Computed values

| Formula | Space group | Case | Method | Result | experiment |
|---|---|---|---|---|---|
| copper(I) oxide (Cu₂O) | Pn3̄m, #224 | - | r2SCAN | net spin moment 0.00 μ_B/atom | - |
| YAuTe₂ | P3̄m1, #164 | - | HSE06 | theoretical minimum direct band gap 1.19 eV | - |
| K3Cu3P2 | Cmcm | gap: own, wavelength: 589, thickness: 500 | an independent-particle absorption spectrum with spin-orbit coupling (r2SCAN, with r2SCAN+rVV10's shift) | theoretical energy of the absorption threshold above the fundamental gap, including spin–orbit interaction 0.17 eV; refractive index at 589 nm including spin-orbit coupling 3.55; birefringence at 589 nm with SOC 0.957 | - |
| potassium telluride (K₂Te) | Fm3̄m, #225 | (001) plane strained biaxially by -1% | PBEsol | polycrystalline shear modulus in the Voigt-Reuss-Hill approximation 6.97 GPa; aggregate Young's modulus Y (VRH) 18.21 GPa; strain energy 0.937 meV atom⁻¹; mean biaxial stress (tension positive) -0.265 GPa; ν_VRH 0.306 | - |
| perovskite cesium cadmium fluoride | - | - | the RPA on the volume (on PBE's orbitals) | RPA atomic volume 17.87 A^3/atom | - |
| CaVO₃ | P4mm, #99 | - | r2SCAN+U+rVV10 | net spin moment 0.00 μ_B/atom | - |
| ordered ZnS₀.₅Te₀.₅ | P4̄m2, #115 | - | PBE | theoretical E_gap 0.91 eV | ZnS0.5Te0.5 (alloy): band gap 2.36 eV |
| sodium niobate (NaNbO₃) | Fddd, #70 | - | r2SCAN | crystallographic density D_x 4.13 g/cc; energy relative to competing phases 67 meV atom⁻¹; cohesive energy 5.88 eV/atom | NaNbO3 (orthorhombic, Pbcm): density 4.55 g/cm³ |
| L12 HfIr₃ | - | (001) plane strained biaxially by +2.4% | LDA | basal-plane ρλ 8.107 10⁻¹⁶ Ω m²; ρλ along the c-axis 7.203 10⁻¹⁶ Ω m²; strain energy 22.73 meV atom⁻¹; mean biaxial stress (tension positive) 10.26 GPa | - |
| La₂NpO₆ | C2/m, #12 | - | r2SCAN | formation energy from the elements -3.51 eV/atom | - |
| rhombohedral bismuth triiodide | - | two-dimensional (2D) nanosheet, number of layers: 1 | PBE+D3(BJ) | energy of cleavage 0.21 J/m2 | - |
| KMg2Cd2P3 | R-3m | - | r2SCAN+rVV10 | V/N 23.6 A^3/atom | - |